Computed values

| compound | symmetry | method | cohesive energy from auxiliary-field quantum Monte Carlo [eV per atom] | proportion of the cohesion energy arising from correlation effects [%] |
|---|---|---|---|---|
| LiCaN | Pnma, no. 62 | AFQMC on cohesion (with the RPA's size correction) | 3.50 | 49 |